First-principles data

At the r²SCAN+U level, trigonal lithium hexafluoromanganate(IV) (Li₂MnF₆) in P-3m1 shows a heat capacity at constant volume (50 K) of 20.7 J/(mol K), a heat capacity at constant volume (100 K) of 69.3 J/(mol K), a heat capacity at constant volume (200 K) of 142.2 J/(mol K), a heat capacity at constant volume (298 K) of 177.3 J/(mol K), a heat capacity at constant volume (600 K) of 210.6 J/(mol K) and a heat capacity at constant volume (1000 K) of 219.6 J/(mol K).
According to r2SCAN, triclinic SnZnSr₄ in P-1 has a hull distance of 65 meV per atom, a cohesive energy (E_coh) of 2.36 eV/atom, an electronic DOS g(EF) of 0.34 per eV per atom, a band-structure Sommerfeld coefficient γ_band of 4.80 mJ/(mol K²), a density ρ of 3.71 g/cc and a formation energy with SOC of -0.379 eV/atom.
At the r²SCAN+U level, tetragonal Cu₄BaO₄ in P4/nbm shows a hull distance of 107 meV per atom, an electronic DOS g(EF) of 0.34 per eV per atom, a band-structure Sommerfeld coefficient γ_band of 7.29 mJ/(mol K²) and a density ρ of 5.73 g/cc.
At the PBEsol+DMFT level, the tetragonal CoIr₂ (1 1 0) surface in I4/mmm (9.4 Å film) shows a Sommerfeld coefficient of 21.162 mJ/(mol K²).
At the r²SCAN, quasi-harmonic to first order, at constant pressure, with the electrons' part, if any level, chalcopyrite copper aluminium disulphide (CuAlS2) shows a r2SCAN isobaric heat capacity at 300 K of 87.2 J/(mol K).
At the a learned potential, harmonic, at constant volume, on a structure that the potential relaxed and DFT didn't level, trigonal Be₂LiNa₂KF₈ in P-3 (element: Na) shows a constant-volume heat capacity CV at 298 K (MLIP, harmonic approximation) of 274 J/(mol K).
At the r2SCAN level, Ti4Cr4Si7 in I4/mmm shows a hull distance of 82 meV per atom, a cohesive energy (E_coh) of 4.84 eV/atom, an electronic DOS g(EF) of 0.56 per eV per atom, a band-structure Sommerfeld coefficient γ_band of 19.7 mJ/(mol K²) and a density ρ of 4.78 g/cc.
At the r²SCAN+rVV10 level, monoclinic VOI₂Br in C2/m shows a hull distance of 126 meV per atom, a cohesive energy (E_coh) of 3.53 eV/atom, an electronic DOS g(EF) of 0.34 per eV per atom, a band-structure Sommerfeld coefficient γ_band of 4.00 mJ/(mol K²), a density ρ of 5.01 g/cc and a formation energy with SOC of -1.098 eV/atom.